Computed values

Ir5CuAl4 in #123 by hybrid DFT (HSE06) (remark: doubtful: it includes the strain energy of another functional's geometry) → ΔHf -0.93 eV per atom
Ti3Ta5C4 in #160 by DFT (r2SCAN) → r2SCAN work of adhesion Wad to α-Al₂O₃(0001) 1.09 J m-2, wetting ratio on sapphire(0001) (r2SCAN) 0.25